Simulation summary

r2SCAN+rVV10 run on MnCuCl4 (space group P21/c, No. 14) finished: energy relative to the most stable decomposition products = 20 meV/atom
r2SCAN+rVV10 run on SnWO4 (space group P21/c) finished: energy relative to the most stable decomposition products = 64 meV/atom
r²SCAN run on RbPN2 (space group Cmce, No. 64) finished: energy relative to the most stable decomposition products = -42 meV/atom
r²SCAN run on Pb2Pd3Ba (space group P6mm, No. 183) finished: energy relative to the most stable decomposition products = 15 meV/atom
r2SCAN+rVV10 run on Zn4TeCl6 (space group F-43m, No. 216) finished: energy relative to the most stable decomposition products = 39 meV/atom
r2SCAN+U run on TcFe2MnO6 (space group Pc, No. 7) finished: energy relative to the most stable decomposition products = 31 meV/atom
r2SCAN+rVV10 run on ThTe (space group P63/mmc) finished: energy relative to the most stable decomposition products = 28 meV/atom, density of states at the Fermi level = 0.61 per eV per atom
r²SCAN run on W3BaP3 (space group P63/m, No. 176) finished: energy relative to the most stable decomposition products = 124 meV/atom, density of states at the Fermi level = 0.65 per eV per atom
r²SCAN run on Ba3CaTi4O12 (space group P4mm) finished: energy relative to the most stable decomposition products = 20 meV/atom
r²SCAN run on GaCuGeSiAs4 (space group I-4, No. 82) finished: energy relative to the most stable decomposition products = -2 meV/atom
r2SCAN+rVV10 run on Bi4NdNa3 (space group P4/mmm, No. 123) finished: energy relative to the most stable decomposition products = 45 meV/atom, density of states at the Fermi level = 0.31 per eV per atom
r2SCAN+rVV10 run on VAlO4 (space group Cmcm, No. 63) finished: energy relative to the most stable decomposition products = 10 meV/atom